Computed values

* SrMgNiF6 (space group P-31c): r2SCAN+U B/G 2.47, longitudinal sound velocity 5.55 km s⁻¹, transverse sound velocity 2.85 km s⁻¹, average sound velocity 3.19 km s⁻¹, Debye temperature θD 396 K, glass limit of κ_lat 1.1 W/m-K
* F-43m CuCl(110) on F-43m SiGe(110): r2SCAN+rVV10 interfacial work of separation 1.06 J/m^2, shortest interfacial contact distance 2.28 Å, interface dipole Δ -1.47 eV
* Sr2Zn6Ge3 (space group P-62m): r²SCAN (remark: metallic, and in good metals electrons carry most of the heat) B/G 1.43, longitudinal sound velocity 4.52 km s⁻¹, transverse sound velocity 2.72 km s⁻¹, average sound velocity 3.01 km s⁻¹, Debye temperature θD 331 K, glass limit of κ_lat 0.76 W/m-K
* CuAs2O4 (space group P42/mbc), at 300 K: r²SCAN a-axis phonon thermal conductivity κph 0.79 W/m-K, lattice thermal conductivity along the b axis 0.79 W/m-K, κL,c 4.8 W/m-K
* Cu2MnHfS4 (space group I-42m), at 300 K: r²SCAN a-axis phonon thermal conductivity κph 3.3 W/m-K, lattice thermal conductivity along the b axis 3.3 W/m-K, κL,c 2.9 W/m-K
* La3Ni2Ir7 (space group R-3m): r²SCAN average volume per atom 17.7 Å³/atom
* InGa2PAs2 (space group Cm): HISS calculated electronic band gap 1.55 eV
* CsZn4(BO3)3 (space group P2/c), 300 K: r²SCAN a-axis phonon thermal conductivity κph 1.6 W/m-K, lattice thermal conductivity along the b axis 2.2 W/m-K, κL,c 1.5 W/m-K